DFT results

We ran r²SCAN+rVV10 on Y2CdSe4 (P2/c) and found that its unit cell volume (Z = 2) is 391.9 Å³.

When barium zincate (BaZnO2) (P4/nmm) is calculated with BEEF-vdW, the unit cell volume is 126.8 Å³ and the number of formula units Z is 2.

We ran MACE-MPA-0 (machine-learned potential) on InGa2AlO6 (R3) and found that its unit cell volume (hexagonal axes) is 312.1 Å³, its number of formula units Z is 3 and its volume per atom is 10.40 Å³.

When VTa4NbC6 (P-3m1) is calculated with r²SCAN, the unit cell volume (Z = 1) is 129.6 Å³ and the volume per atom is 10.80 Å³.

When demicheleite-(Br) (bismuth sulfide bromide) (Pnma) is calculated with r²SCAN-L, the unit cell volume (12 atoms) is 343.8 Å³.

When Cs2Y2MgZnSe6 (Amm2) is calculated with PET-MAD-S 1.6 (machine-learned potential), the unit cell volume is 748.7 Å³ and the number of formula units Z is 2.

We ran SevenNet-0 (machine-learned potential) on Pd2SnGe (Pmn2_1) and found that its unit cell volume is 146.4 Å³, its number of formula units Z is 2 and its volume per atom is 18.30 Å³.

We ran PET-OMat-S (machine-learned potential) on TiTa2C3 (P-3m1) and found that its unit cell volume is 65.50 Å³ and its number of formula units Z is 1.